Q: What does r2SCAN meta-GGA give for GaLaNiRhSb [P4/nmm]?
A: The Sb 5s PDOS per atom integrated over occupied states is 1.5, the centroid of the occupied Sb 5s PDOS (E<sub>F</sub> = 0) is -10.01 eV, the Sb 5p PDOS per atom integrated over occupied states is 3.5 and the centroid of the occupied Sb 5p PDOS (E<sub>F</sub> = 0) is -3.53 eV.

Task: estimate the r2SCAN meta-GGA result for YAu<sub>2</sub>ZnGa intermetallic [I-4m2].
Answer: Ga 4s PDOS per atom integrated over occupied states 1.5, centroid of the occupied Ga 4s PDOS (E<sub>F</sub> = 0) -6.55 eV, Ga 4p PDOS per atom integrated over occupied states 2.7 and centroid of the occupied Ga 4p PDOS (E<sub>F</sub> = 0) -3.55 eV